Calculated properties

| formula | symmetry | functional | cell volume (hexagonal axes) [Å³] | number of formula units Z |
|---|---|---|---|---|
| rhombohedral Sn3WO6 | R-3 | HSE06 | 898.2 | 6 |